Computed values

1. B3AlN2Sb2 (space group P3m1): GGA-PBEsol unit cell volume (8 atoms) 106.0 Å³, volume per atom 13.24 Å³
2. ScGaO3 (space group R3c): GGA-PBEsol unit cell volume (hexagonal axes) 318.5 Å³, number of atoms in the cell 30
3. NbNi3Ge2 (space group P63/mmc): AM05 unit cell volume (12 atoms) 152.7 Å³
4. Cu2InGaO4 (space group P-3m1): MACE-MPA-0 (machine-learned potential) unit cell volume (8 atoms) 103.6 Å³, volume per atom 12.95 Å³
5. MgZnO2 (space group P3m1): MACE-MPA-0 (machine-learned potential) unit cell volume 49.04 Å³, number of formula units Z 1
6. ZrMn2B4 (space group Imm2): MACE-MPA-0 (machine-learned potential) (remark: doubtful: it relaxed to a cell whose proportions differ from the given one's by over 8%) unit cell volume (Z = 2) 128.3 Å³
7. titanium triselenide (space group P21/m): vdW-DF-cx unit cell volume 164.7 Å³, number of atoms in the cell 8
8. ScNi4Si3 (space group Amm2): r²SCAN unit cell volume (Z = 20) 2006 Å³
9. CaGaSb (space group Cmcm): r2SCAN+rVV10 unit cell volume (12 atoms) 325.8 Å³
10. Mo3C2 (space group R-3c): r2SCAN+SOC unit cell volume (hexagonal axes, Z = 6) 350.6 Å³
11. Ru2Ir (space group C2/c): optB88-vdW unit cell volume (Z = 4) 169.2 Å³, volume per atom 14.10 Å³
12. WMoCl6 (space group F222): r2SCAN+U+rVV10 unit cell volume (64 atoms) 1546 Å³
13. SbP2 (space group C2/m): r2SCAN+rVV10 unit cell volume (12 atoms) 296.4 Å³
14. LaGa5Al2O12 (space group R3): GGA-PBEsol unit cell volume (hexagonal axes) 608.8 Å³, number of formula units Z 3
15. ZnInGaS4 (space group I-4): HSE unit cell volume (14 atoms) 317.5 Å³
16. RhCuNi2Pd2 (space group I4mm): PET-OMat-S (machine-learned potential) unit cell volume (24 atoms) 315.0 Å³